Calculated properties

According to r2SCAN+rVV10, monoclinic La$_4$Te$_2$SeS (P2/m, monoclinic) has an elastic constant C$_{11}$ of 111 GPa, an elastic constant C$_{12}$ of 40.3 GPa, an elastic constant C$_{13}$ of 53.7 GPa, an elastic constant C$_{22}$ of 111 GPa, an elastic constant C$_{23}$ of 54.6 GPa and an elastic constant C$_{33}$ of 98.2 GPa.
According to r2SCAN+rVV10, trigonal BaCaAg$_2$As$_2$ (P$\bar{3}$m1, trigonal) has an elastic constant C$_{11}$ of 135 GPa, an elastic constant C$_{12}$ of 47.7 GPa, an elastic constant C$_{13}$ of 30.5 GPa, an elastic constant C$_{33}$ of 71.0 GPa, an elastic constant C$_{44}$ of 32.5 GPa and an elastic constant C$_{14}$ of 10.9 GPa.
According to r²SCAN, hexagonal ErCuSi (P6$_3$/mmc, hexagonal) has an elastic constant C$_{11}$ of 230 GPa, an elastic constant C$_{12}$ of 61.5 GPa, an elastic constant C$_{13}$ of 72.6 GPa, an elastic constant C$_{33}$ of 117 GPa and an elastic constant C$_{44}$ of 67.0 GPa.
At the r²SCAN level, cubic LaRuP (P2$_1$3, cubic) (remark: elastically unstable) shows an elastic constant C$_{11}$ of 98.5 GPa, an elastic constant C$_{12}$ of 137 GPa and an elastic constant C$_{44}$ of 30.6 GPa.
According to r²SCAN, rhombohedral Pr$_2$Ni$_7$ has an elastic constant C$_{11}$ of 206 GPa, an elastic constant C$_{12}$ of 114 GPa, an elastic constant C$_{13}$ of 91.3 GPa, an elastic constant C$_{33}$ of 223 GPa, an elastic constant C$_{44}$ of 55.2 GPa and an elastic constant C$_{14}$ of 6.2 GPa.
According to r²SCAN, hexagonal ZrPt$_3$Al$_2$ (P6$_3$/mmc, hexagonal) has an elastic constant C$_{11}$ of 320 GPa, an elastic constant C$_{12}$ of 156 GPa, an elastic constant C$_{13}$ of 121 GPa, an elastic constant C$_{33}$ of 277 GPa and an elastic constant C$_{44}$ of 62.3 GPa.
At the r²SCAN level, monoclinic MgCoZn$_{11}$ (C2/m, monoclinic) shows an elastic constant C$_{44}$ of 60.2 GPa, an elastic constant C$_{55}$ of 35.7 GPa, an elastic constant C$_{66}$ of 13.9 GPa, an elastic constant C$_{15}$ of -6.7 GPa, an elastic constant C$_{25}$ of -5.5 GPa and an elastic constant C$_{35}$ of 8.1 GPa.
According to r²SCAN, tetragonal Ba$_2$SrPd$_2$ (P4/mbm, tetragonal) has an elastic constant C$_{11}$ of 44.7 GPa, an elastic constant C$_{12}$ of 21.5 GPa, an elastic constant C$_{13}$ of 22.8 GPa, an elastic constant C$_{33}$ of 45.3 GPa, an elastic constant C$_{44}$ of 19.4 GPa and an elastic constant C$_{66}$ of 17.0 GPa.
At the r²SCAN level, orthorhombic SrCaGa$_3$ (Cmcm, orthorhombic) shows an elastic constant C$_{11}$ of 72.1 GPa, an elastic constant C$_{12}$ of 23.3 GPa, an elastic constant C$_{13}$ of 19.3 GPa, an elastic constant C$_{22}$ of 94.1 GPa, an elastic constant C$_{23}$ of 25.6 GPa and an elastic constant C$_{33}$ of 105 GPa.
According to r²SCAN, orthorhombic LaYO3 (Pnma) has an elastic constant C$_{44}$ of 65.8 GPa, an elastic constant C$_{55}$ of 63.4 GPa and an elastic constant C$_{66}$ of 73.3 GPa.
According to r2SCAN+rVV10, C6H8BaO10S2 (P-1) has an elastic constant C$_{44}$ of 18.5 GPa, an elastic constant C$_{55}$ of 9.9 GPa, an elastic constant C$_{66}$ of 11.5 GPa, an elastic constant C$_{14}$ of 0.3 GPa, an elastic constant C$_{15}$ of 0.0 GPa and an elastic constant C$_{16}$ of 1.0 GPa.
According to r2SCAN+rVV10, tetragonal Ba$_8$As$_4$OF$_2$ (I4/mmm, tetragonal) has an elastic constant C$_{11}$ of 56.6 GPa, an elastic constant C$_{12}$ of 52.8 GPa, an elastic constant C$_{13}$ of 22.3 GPa, an elastic constant C$_{33}$ of 92.9 GPa, an elastic constant C$_{44}$ of 13.6 GPa and an elastic constant C$_{66}$ of 24.6 GPa.
According to r²SCAN, Sm2MgIrO6 (P21/c) has an elastic constant C$_{46}$ of -4.1 GPa.
At the r²SCAN level, rhombohedral Ba$_4$MgIn$_2$ (R$\bar{3}$m, rhombohedral) shows an elastic constant C$_{11}$ of 32.9 GPa, an elastic constant C$_{12}$ of 14.9 GPa, an elastic constant C$_{13}$ of 7.2 GPa, an elastic constant C$_{33}$ of 34.4 GPa, an elastic constant C$_{44}$ of 9.8 GPa and an elastic constant C$_{14}$ of -3.1 GPa.
At the r2SCAN+rVV10 level, triclinic C$_{12}$H$_{14}$N$_4$ (P$\bar{1}$, triclinic) shows an elastic constant C$_{44}$ of 8.3 GPa, an elastic constant C$_{55}$ of 31.0 GPa, an elastic constant C$_{66}$ of 8.3 GPa, an elastic constant C$_{14}$ of 4.3 GPa, an elastic constant C$_{15}$ of 17.2 GPa and an elastic constant C$_{16}$ of 4.2 GPa.
According to r2SCAN+U, FeZr3F15 (R-3c) has an elastic constant C$_{11}$ of 158 GPa, an elastic constant C$_{12}$ of 57.3 GPa, an elastic constant C$_{13}$ of 78.1 GPa, an elastic constant C$_{33}$ of 202 GPa, an elastic constant C$_{44}$ of 95.4 GPa and an elastic constant C$_{14}$ of 39.4 GPa.
According to r²SCAN, monoclinic Ni$_2$IrZn$_8$ (C2/m, monoclinic) has an elastic constant C$_{46}$ of 17.7 GPa.
According to r²SCAN, orthorhombic IrGa$_2$Al (Cmcm, orthorhombic) has an elastic constant C$_{44}$ of 4.3 GPa, an elastic constant C$_{55}$ of 86.2 GPa and an elastic constant C$_{66}$ of 42.3 GPa.
At the r²SCAN level, tetragonal BaSr$_{11}$Al$_4$O$_{16}$F$_4$ (P422, tetragonal) shows an elastic constant C$_{11}$ of 158 GPa, an elastic constant C$_{12}$ of 63.2 GPa, an elastic constant C$_{13}$ of 65.0 GPa, an elastic constant C$_{33}$ of 205 GPa, an elastic constant C$_{44}$ of 70.5 GPa and an elastic constant C$_{66}$ of 60.2 GPa.
At the r2SCAN+rVV10 level, triclinic C$_{32}$H$_{22}$Cd$_2$N$_6$O$_{14}$ (P$\bar{1}$, triclinic) shows an elastic constant C$_{44}$ of 7.1 GPa, an elastic constant C$_{55}$ of 6.6 GPa, an elastic constant C$_{66}$ of 9.4 GPa, an elastic constant C$_{14}$ of 1.9 GPa, an elastic constant C$_{15}$ of -3.3 GPa and an elastic constant C$_{16}$ of -3.0 GPa.
According to r2SCAN+rVV10, triclinic Ag$_2$Te$_2$Se (P$\bar{1}$, triclinic) has an elastic constant C$_{44}$ of 20.4 GPa, an elastic constant C$_{55}$ of 12.7 GPa, an elastic constant C$_{66}$ of 18.6 GPa, an elastic constant C$_{14}$ of -2.8 GPa, an elastic constant C$_{15}$ of -3.9 GPa and an elastic constant C$_{16}$ of 3.9 GPa.
According to r2SCAN+rVV10, rhombohedral Bi$_3$InS$_6$ (R3m, rhombohedral) has an elastic constant C$_{11}$ of 84.8 GPa, an elastic constant C$_{12}$ of 45.6 GPa, an elastic constant C$_{13}$ of 18.4 GPa, an elastic constant C$_{33}$ of 35.5 GPa, an elastic constant C$_{44}$ of 13.1 GPa and an elastic constant C$_{14}$ of 1.3 GPa.
According to r²SCAN, orthorhombic Nb$_4$Au (Fmmm, orthorhombic) has an elastic constant C$_{11}$ of 218 GPa, an elastic constant C$_{12}$ of 141 GPa, an elastic constant C$_{13}$ of 154 GPa, an elastic constant C$_{22}$ of 237 GPa, an elastic constant C$_{23}$ of 149 GPa and an elastic constant C$_{33}$ of 263 GPa.
According to r²SCAN, monoclinic Ag$_5$Zn$_7$ (C2/m, monoclinic) has an elastic constant C$_{46}$ of -3.8 GPa.
At the r²SCAN level, monoclinic Ti$_3$Ta$_2$Nb$_2$ (C2/m, monoclinic) shows an elastic constant C$_{44}$ of 57.0 GPa, an elastic constant C$_{55}$ of 41.0 GPa, an elastic constant C$_{66}$ of 47.8 GPa, an elastic constant C$_{15}$ of -1.8 GPa, an elastic constant C$_{25}$ of 0.7 GPa and an elastic constant C$_{35}$ of 2.7 GPa.
At the r²SCAN level, trigonal BaSnTeO$_6$ (P312, trigonal) shows an elastic constant C$_{11}$ of 204 GPa, an elastic constant C$_{12}$ of 100 GPa, an elastic constant C$_{13}$ of 50.7 GPa, an elastic constant C$_{33}$ of 105 GPa, an elastic constant C$_{44}$ of 34.7 GPa and an elastic constant C$_{15}$ of -15.2 GPa.
At the r²SCAN level, monoclinic Cu$_3$Ag (C2/m, monoclinic) shows an elastic constant C$_{11}$ of 187 GPa, an elastic constant C$_{12}$ of 122 GPa, an elastic constant C$_{13}$ of 106 GPa, an elastic constant C$_{22}$ of 175 GPa, an elastic constant C$_{23}$ of 132 GPa and an elastic constant C$_{33}$ of 175 GPa.
According to r²SCAN, tetragonal Gd$_2$CoGa$_8$ (P4/mmm, tetragonal) has an elastic constant C$_{11}$ of 168 GPa, an elastic constant C$_{12}$ of 41.3 GPa, an elastic constant C$_{13}$ of 45.0 GPa, an elastic constant C$_{33}$ of 162 GPa, an elastic constant C$_{44}$ of 51.2 GPa and an elastic constant C$_{66}$ of 52.9 GPa.
According to r2SCAN+rVV10, monoclinic Ba$_2$Sn$_3$S$_8$ (C2/m, monoclinic) has an elastic constant C$_{11}$ of 74.9 GPa, an elastic constant C$_{12}$ of 26.3 GPa, an elastic constant C$_{13}$ of 41.0 GPa, an elastic constant C$_{22}$ of 74.0 GPa, an elastic constant C$_{23}$ of 46.1 GPa and an elastic constant C$_{33}$ of 80.8 GPa.
At the r2SCAN+rVV10 level, monoclinic Y$_4$CP (C2/c, monoclinic) shows an elastic constant C$_{44}$ of 34.9 GPa, an elastic constant C$_{55}$ of 42.3 GPa, an elastic constant C$_{66}$ of 28.3 GPa, an elastic constant C$_{15}$ of 2.7 GPa, an elastic constant C$_{25}$ of 3.5 GPa and an elastic constant C$_{35}$ of 3.9 GPa.
At the r2SCAN+rVV10 level, triclinic C$_8$H$_8$HoNO$_9$ (P$\bar{1}$, triclinic) shows an elastic constant C$_{11}$ of 62.3 GPa, an elastic constant C$_{12}$ of 28.6 GPa, an elastic constant C$_{13}$ of 27.5 GPa, an elastic constant C$_{22}$ of 44.9 GPa, an elastic constant C$_{23}$ of 25.9 GPa and an elastic constant C$_{33}$ of 78.3 GPa.
According to r²SCAN, orthorhombic Hf$_2$TaCo$_2$ (Immm, orthorhombic) has an elastic constant C$_{11}$ of 249 GPa, an elastic constant C$_{12}$ of 159 GPa, an elastic constant C$_{13}$ of 134 GPa, an elastic constant C$_{22}$ of 275 GPa, an elastic constant C$_{23}$ of 113 GPa and an elastic constant C$_{33}$ of 249 GPa.